1. OH2SCl4 (space group P1, triclinic): r2SCAN+D3 volume of the conventional unit cell 157.4 Å³, number of formula units Z 1
2. Bi2TiInO6 (space group Amm2, orthorhombic): AM05 unit cell volume (Z = 2) 291.4 Å³
3. CoIBr (space group I212121, orthorhombic): r2SCAN meta-GGA conventional cell volume 804.0 Å³, number of formula units Z 8, volume per atom 33.50 Å³
4. BiCu (space group P63/mmc): rVV10 unit cell volume 89.92 Å³, number of formula units Z 2, volume per atom 22.48 Å³